Simulation summary

Ca3As2P (P-62m) was studied in DFT (r2SCAN), where its unit cell volume equals 306.5 Å³ and its number of formula units Z equals 2.
Within DFT (PBEsol), bismuth scandate (R3c) is found to have a unit cell volume (hexagonal axes) of 403.6 Å³ and a number of atoms in the cell of 30.
Within PET-OMAD-S (machine-learned potential), Cs2AgInBr3Cl3 (Fmm2) is found to have a unit cell volume (Z = 4) of 1210 Å³.
BaAg<sub>2</sub>GeSe<sub>2</sub>S<sub>2</sub> (C2) was studied in r²SCAN+rVV10, where its unit cell volume equals 397.6 Å³ and its number of formula units Z equals 2.
YCo<sub>2</sub>BSi (I4mm) was studied in DFT (r2SCAN), where its unit cell volume equals 128.7 Å³ and its number of atoms in the cell equals 10.
Within BEEF-vdW, scandium tin oxide (Sc<sub>6</sub>Sn<sub>2</sub>O) (P-3m1) is found to have a unit cell volume (Z = 1) of 180.4 Å³.
intermetallic ScZrIn (P6<sub>3</sub>/mmc) was studied in r²SCAN+D3(BJ)-ATM, where its unit cell volume (Z = 2) equals 133.6 Å³.
Within DFT (PBE), dicobalt silicide (P6<sub>3</sub>/mmc) is found to have a unit cell volume of 63.98 Å³ and a number of atoms in the cell of 6.